MgGeP2 in I-42d, Ge vacancy / r2SCAN with HSE06 band edges (remark: further charges may be stable) / no. of unpaired e⁻ (charge +2) 0.00 / no. of unpaired e⁻ (charge +1) 1 / no. of unpaired e⁻ (charge 0) 0.00 / no. of unpaired e⁻ (charge -2) 0.00
Sc2Ag3YTe6 in C2/m / r2SCAN+rVV10 / modulus of rigidity (G) 18.4 GPa / tensile modulus 49.9 GPa / Poisson's ratio ν 0.35 / D_calc 6.45 g/cm^3 / B 57.0 GPa / universal anisotropy index A^U 1.1
ordered Cd0.4Zn0.6Se0.6Te0.4 in R3m, ε_biax = +1% in the (11-20) plane, all other strains zero / DFT (r2SCAN) / average nearest-neighbor distance 2.571 Å / minimum first-shell distance around Te 2.638 Å / maximum distance from Te to its first-shell neighbors 2.823 Å
C7H13Cl2N3O2 in P21 / r2SCAN+rVV10 / Bader partial charge averaged over C sites 0.63 e / Bader partial charge averaged over H sites 0.26 e / Bader partial charge averaged over O sites -1.20 e / Bader partial charge averaged over N sites -1.28 e / Bader partial charge averaged over Cl sites -0.77 e
B2AsP in P-4m2, substitutional Be impurity at the B site (Be(B)) / DD-RSH-CAM / (0/-1) defect level above the top of the valence band 0.06 eV / (0/-1) defect level below the bottom of the conduction band 1.73 eV
ordered LiSe0.75S0.25 in P3m1, [0001]–[11-20] shear strain: +1.8% / DD-r2SCANH / calculated Eg^dir 1.731 eV
cubic ZnO2, -0.5% biaxial strain parallel to (110) / DFT (r2SCAN) / average volume per atom 10 Å³/atom
Rb4KBr5 in Immm / r2SCAN+rVV10 / n-type DOS effective mass 0.38 m_0 / electron effective density of states (Nc) at 300 K 5.9e+18 cm^-3 / energy difference between the first and second conduction bands 1.20 eV / effective mass of holes 3.5 m_0 / hole DOS mass mdh 6.0 m_0 / effective density of states for holes at T = 300 K 3.6e+20 cm^-3
Ru3Nb2Zr in Cmmm / DFT (r2SCAN) / absorptive part of the interband relative permittivity at 3 eV 27 / absorptive part of the interband relative permittivity at 5 eV 17
Ga2BaB2O7 in R32, using the SrGa2B2O7 cell parameters / DFT (r2SCAN) / calculated Eg 4.8 eV
AlNi2Si3 in C2221 / MS1 / average DOS within approximately ±0.4 eV of the Fermi level 0.191 states/eV per atom
SnOs2MnSc2 in P-3m1 / MACE-MPA-0 (machine-learned potential) / bulk modulus B0 147 GPa
ReUB3 in P63/mmc / DFT (r2SCAN) / absorptive part of the interband relative permittivity at 0.5 eV 52 / absorptive part of the interband relative permittivity at 0.75 eV 42 / absorptive part of the interband relative permittivity at 1 eV 34 / absorptive part of the interband relative permittivity at 1.25 eV 30 / absorptive part of the interband relative permittivity at 1.5 eV 26 / absorptive part of the interband relative permittivity at 2 eV 24
Hg2GaCl in P21/m / r2SCAN+rVV10 / calculated electronic band gap Eg with SOC included 0.00 eV
2H-AlP, -0.8% biaxial strain parallel to (0001) / DFT (r2SCAN) / lattice strain perpendicular to the (0001) planes 0.379 %
film of LaSF(001) [P4/nmm] on Cu2O(110) [Pn-3m] / r2SCAN+rVV10 with HSE06 band edges / hole barrier from LaSF into Cu2O -1.86 eV / electron barrier from Cu2O into LaSF -1.46 eV
Mn2Li14Se9 in P-3 / DFT (r2SCAN) / n-type DOS effective mass 1.4 m_0 / electron effective density of states (Nc) at 300 K 4.1e+19 cm^-3 / ΔE to next CB (same spin) 0.06 eV / effective mass of holes 2.3 m_0 / hole DOS mass mdh 4.2 m_0 / effective density of states for holes at T = 300 K 2.1e+20 cm^-3
Zn7Cd8CaTe12Se4 in P1 / HSEsol / calculated electronic band gap Eg with SOC included 1.47 eV / D_calc 5.61 g/cm^3 / energy above the lowest-energy combination of other phases 62 meV/atom
Pa2BiAcO8 in Pmmm / r2SCAN shifted to the HSE06 gap / long-wavelength refractive index 2.30 / electronic contribution to the dielectric constant 5.31 / refractive index at a wavelength of 589 nm 2.39 / static electronic birefringence 0.027 / 589 nm birefringence 0.032 / Abbe number 21
C11b MoSi2, isolated Mn solute atom / DFT (r2SCAN) (remark: it replaces Mo) / dissolution energy at saturation 0.64 eV / volume difference relative to the pure host -4.4 Å³ per solute atom / magnetic moment m of the solute 1.3 μB
WCoZn2O6 in R3 / r2SCAN+U shifted to the HSE06 gap / direct absorption onset at α = 1 μm⁻¹ 3.48 eV / calculated E_onset − Eg 0.15 eV / direct absorption onset at α = 10 μm⁻¹ 3.79 eV / direct absorption coefficient at 589 nm 0.00 per μm / maximum theoretical PV efficiency for a 0.5-micrometer-thick absorber (direct absorption only) 1.5 %
SnIrSe4 in C2/m / vdW-DF-cx / wavenumber of the lowest-lying optical phonon at the Brillouin zone centre (negative if imaginary) 66.73 cm⁻¹
AlGa14NiO24 in P1 / DFT (r2SCAN) / bulk modulus B0 182 GPa
GaCu2LaCa2O7 in Ima2 / hybrid DFT (HSE06) / calculated Eg 2.7 eV